{"compound": "Co2N", "space_group": "Pnnm", "system": "+1.8% shear strain between [010] and [100]", "method": "HISS", "remark": "doubtful: it relaxed to a cell whose proportions differ from the given one's by over 8%", "lowest optical phonon at the zone centre (negative if imaginary) [cm⁻¹]": -784.1}
{"compound": "HfTiCSb", "space_group": "P6_3mc, #186", "method": "r2SCAN", "volume [Å³ per atom]": 16.1}